DFT results

Q: What does DFT (LDA) give for Mg3Se2S in Cmc2_1?
A: The unit cell volume (Z = 4) is 591.6 Å³ and the volume per atom is 24.65 Å³.

Task: estimate the PET-OMat-S (machine-learned potential) result for Pt3Ta in Fmmm.
Answer: unit cell volume 253.9 Å³ and number of atoms in the cell 16

Task: estimate the DFT-PBEsol result for AuAgS in C2/m.
Answer: unit cell volume 928.3 Å³, number of formula units Z 16 and volume per atom 19.34 Å³

Q: What does DFT-r2SCAN give for Ir4Zn5 in I4/mmm?
A: The volume of the conventional unit cell is 247.5 Å³, the number of atoms in the cell is 18 and the volume per atom is 13.75 Å³.